At the rev-vdW-DF2 level, Al3In2B3N8 (space group Pm) shows a unit-cell volume of 158.1 Å³ and a number of atoms in the cell of 16.

At the vdW-DF3-opt1 level, La4AsPI4 (space group C2/m) shows a unit-cell volume of 700.2 Å³ and a number of atoms in the cell of 20.

At the PET-OMat-S (machine-learned potential) level, elemental silicon (space group C2/m) shows a unit-cell volume (16 atoms) of 339.8 Å³.

At the CHGNet 0.3.0 (machine-learned potential) level, β-quartz silicon(IV) oxide shows a unit-cell volume of 126.5 Å³ and a number of atoms in the cell of 9.

At the DFT-PBE level, LaFe2P2 (space group I4/mmm) shows a unit-cell volume (10 atoms) of 159.2 Å³.

According to r2SCAN+rVV10, Ga4AgAs3Se2 (space group I-4m2) has a unit-cell volume (Z = 2) of 466.6 Å³.

According to DFT-PBEsol, In2Mg2Co (space group P4/mmm) has a unit-cell volume (Z = 1) of 113.1 Å³.

At the DFT (LDA) level, CdSrCs2Cl6 (space group Fm-3m) shows a unit-cell volume of 1191 Å³ and a number of atoms in the cell of 40.

According to DFT-r2SCAN, TiHfN2 (space group P63/mmc) has a unit-cell volume of 85.52 Å³, a number of atoms in the cell of 8 and a volume per atom of 10.69 Å³.

At the PET-OMat-S (machine-learned potential) level, Mo2NbTaP4 (space group Imm2) shows a unit-cell volume of 243.8 Å³, a number of formula units Z of 2 and a volume per atom of 15.24 Å³.

At the MACE-MPA-0 (machine-learned potential) level, alpha-quartz germanium(IV) oxide (space group P3221) shows a unit-cell volume of 129.3 Å³ and a number of formula units Z of 3.

At the vdW-DF2 level, LiNa3K2Cs2Te4 (space group Fmm2) shows a unit-cell volume of 1870 Å³ and a number of formula units Z of 4.

At the DFT-PBEsol level, In2YN3 (space group P-3m1) shows a unit-cell volume of 79.71 Å³ and a number of atoms in the cell of 6.

According to PET-OMat-S (machine-learned potential), NiCoRu2 (space group P3m1) has a unit-cell volume of 50.12 Å³, a number of formula units Z of 1 and a volume per atom of 12.53 Å³.

According to DFT-r2SCAN, PdVTi2 (space group Fm-3m) has a unit-cell volume (Z = 4) of 246.9 Å³.

According to DFT-PBEsol, K2TeI4 (space group I4/mmm) has a unit-cell volume of 600.2 Å³, a number of atoms in the cell of 14 and a volume per atom of 42.87 Å³.

At the DFT-HSE06 level, MgCa2H6 (space group P-3m1) shows a unit-cell volume (9 atoms) of 93.49 Å³ and a volume per atom of 10.39 Å³.

At the DFT-r2SCAN level, BeSnPBi (space group Cc) shows a unit-cell volume of 395.7 Å³ and a number of formula units Z of 4.

At the DFT-r2SCAN level, Y9CN5F6 (space group Cm) shows a unit-cell volume (42 atoms) of 602.3 Å³.

At the HSE12s level, PtTi2SiGe (space group Pmc21) shows a unit-cell volume of 149.6 Å³ and a number of atoms in the cell of 10.

At the MACE-MPA-0 (machine-learned potential) level, Fe2Co5 (space group C2/m) shows a unit-cell volume (14 atoms) of 158.7 Å³.

According to DFT-HSE06, Al3GaO6 (space group P-1) has a unit-cell volume of 191.8 Å³ and a number of atoms in the cell of 20.

At the r2SCAN+D3(BJ) level, C18H10Cl2Sb2 (space group P21/c) shows a unit-cell volume (Z = 2) of 851.7 Å³.

According to r2SCAN+rVV10, BiCuVO6 (space group P1) has a unit-cell volume (Z = 6) of 695.0 Å³.

According to DFT-PBEsol, Bi4CaSrBa2Cu4 (space group C2/m) has a unit-cell volume of 656.3 Å³, a number of formula units Z of 2 and a volume per atom of 27.34 Å³.

According to r2SCAN+rVV10, SiPo (space group R3m) has a unit-cell volume (hexagonal axes, Z = 3) of 165.1 Å³.

At the r2SCAN+SOC level, Au2Sr4N (space group I4/mmm) shows a unit-cell volume (14 atoms) of 410.1 Å³.

At the r2SCAN+rVV10 level, cubic Hf3N4 (space group I-43d) shows a unit-cell volume (28 atoms) of 298.8 Å³ and a volume per atom of 10.67 Å³.

At the DFT-PBEsol level, Ga2ZnPt3 (space group P4/mmm) shows a unit-cell volume (6 atoms) of 86.71 Å³.

According to WC, InAgSiSe4 (space group I-4) has a unit-cell volume of 347.5 Å³, a number of formula units Z of 2 and a volume per atom of 24.82 Å³.

At the DFT-r2SCAN level, In8Al2As8BiSb (space group Pm) shows a unit-cell volume of 580.0 Å³ and a number of formula units Z of 1.

At the r2SCAN+U level, CrGaFeMn3O8 (space group R3m) shows a unit-cell volume (hexagonal axes) of 460.7 Å³ and a number of formula units Z of 3.